Calculated properties

With PBEsol, we obtain for a neutral vacancy on the Sb sublattice (site 1 of 2) in Sb3 Sn4 Te1 (No. 65) (32-atom cell, from the pure elements) a formation energy of 0.99 eV. With vdW-DF2, we obtain for neutral antisite Cu on the Ni sublattice (site 2 of 2) in Al3 Cu1 Ni2 (No. 11) (24-atom cell, from the pure elements) (remark: doubtful: it includes the strain energy of another functional's geometry) a formation energy of 1.18 eV.